Computed values

At the r2SCAN level, Ca5Pd2Bi (I4/mcm) shows a D(EF) of 0.52 per eV per atom.

According to r2SCAN+rVV10, Sc2Te (P-3m1) (same cell size and shape as Sc2Se) has an average distance from each atom to its closest neighbor of 2.850 angstrom and an average of the 6 shortest interatomic distances from the Te site of 2.800 angstrom.

At the r2SCAN level, Mo2NiPt (Pmmn) shows an average Bader charge of Mo of 0.66 e, an average Bader charge of Ni of -0.21 e and an average Bader charge of Pt of -1.11 e.

According to r2SCAN+rVV10, Na3ScBr6 (P-31c) has a hull distance of 13 meV per atom, a cohesion energy of 3.50 eV/atom and a density of 3.40 g/cc.